Task: estimate the r2SCAN+D4 result for Cs2BaF4 [I4/mmm] (remark: doubtful).
Answer: hole effective mass mh* harmonically averaged over directions 4.510 m_e

Q: What does DFT (r2SCAN) give for tetragonal scheelite bismuth vanadate (+1.6% biaxial strain parallel to (001))?
A: The hole effective mass mh* harmonically averaged over directions is 1.136 m_e, the strain energy is 4.468 meV/atom and the mean in-plane stress (negative in compression) is 3.441 GPa.